Simulation summary

According to r2SCAN + SOC, C<sub>9</sub>H<sub>10</sub>Br<sub>2</sub>N<sub>2</sub>O<sub>3</sub> (space group P-1, triclinic) has a valence-band spin-splitting energy of 0.00 meV, a linear spin-splitting coefficient for holes of 0.00 eV Å, a spin splitting Δ<sub>CB</sub> of 0.00 meV and a SOC-induced spin-splitting parameter α (conduction band) of 0.00 eV Å.
At the r2SCAN + SOC level, As<sub>4</sub>H<sub>3</sub>KO<sub>12</sub> (space group P1, triclinic) shows a valence-band spin-splitting energy of 0.00 meV and a spin splitting Δ<sub>CB</sub> of 0.00 meV.